DFT results

FeSb₂O₃Br₂ (P1̄); HSE06; theoretical band gap Eg 2.86 eV
AgBi₂CuSe₄ (Pmn2₁); HSE06; theoretical band gap Eg 1.00 eV